DFT results

[HSEsol] Zr-Ni-Ga compound Zr4NiGa [I422], neutral V_Ni center, 24-atom supercell: density of states within about 0.4 eV of the Fermi energy = 0.837 states/eV per atom
[vdW-DF-cx] magnesium cobalt nickel oxide MgCoNi3O8 [R-3m]: density of states within about 0.4 eV of the Fermi energy = 0.697 states/eV per atom
[r2SCAN+rVV10] cobalt selenide Co5Se8 [I-4m2], neutral Se_Co center (4-fold site), 26-atom supercell: density of states within about 0.4 eV of the Fermi energy = 0.505 states/eV per atom
[HSEsol] TiHfSe2Te2 [P-3m1], neutral Se_Te center, 54-atom supercell: density of states within about 0.4 eV of the Fermi energy = 0.310 states/eV per atom
[r2SCAN meta-GGA] strontium gallium selenide Sr3Ga2Se6 [I4/mmm]: density of states within about 0.4 eV of the Fermi energy = 0.193 states/eV per atom
[r2SCAN+D3(BJ)-ATM] Ca-Pt-Au compound Ca2PtAu [Fm-3m], neutral V_Pt center, 32-atom supercell: density of states within about 0.4 eV of the Fermi energy = 0.460 states/eV per atom
[HSE03+SOC] calcium aluminum oxide Ca3AlO [Pm-3m], Ta_Ca center, 1 out of 24 (remark: doubtful): density of states within about 0.4 eV of the Fermi energy = 0.361 states/eV per atom
[DFT (PBEsol)] Ti2Ba2PN3 [Imma]: density of states within about 0.4 eV of the Fermi energy = 0.108 states/eV per atom
[HSE06 hybrid DFT] lanthanum zinc mercury silicide LaZn2HgSi [Fmm2]: density of states within about 0.4 eV of the Fermi energy = 0.213 states/eV per atom, LaZn3Si–LaHg3Si mixing energy (I4mm endmembers as reference) = -28.14 meV/atom
[DFT (PBEsol)] V-Fe-Co compound V4Fe3Co [P4/mmm], neutral vanadium antisite on the cobalt site, 32-atom supercell: density of states within about 0.4 eV of the Fermi energy = 1.271 states/eV per atom, spin polarisation near the Fermi level = 41.53 %, M_tot per cell = 13.06 μ_B, maximum local spin moment = 1.135 μ_B
[DFT (PBEsol)] Cu-Al compound Cu8Al3 [C2/m], Pb_Al center (next to 1 Al and 11 Cu), 16.7% Pb doping: density of states within about 0.4 eV of the Fermi energy = 0.273 states/eV per atom
[AM05] InSb-IV [Cmcm], -1.2% uniaxial strain along [100]: density of states within about 0.4 eV of the Fermi energy = 0.373 states/eV per atom
[vdW-DF] IrAg2CuAl4 [P3m1]: density of states within about 0.4 eV of the Fermi energy = 0.249 states/eV per atom
[DFT (PBEsol)] ruthenium aluminum silicide Ru2AlSi [P4/mmm], Cu_Ru center, 1 out of 16: density of states within about 0.4 eV of the Fermi energy = 0.311 states/eV per atom
[TM] Ti3AsSe3 [P63/m]: density of states within about 0.4 eV of the Fermi energy = 0.679 states/eV per atom
[v2-sregTM] Pd-Cu compound PdCu4 [P42/m], -1.2% isotropic strain within the (001) plane: density of states within about 0.4 eV of the Fermi energy = 0.328 states/eV per atom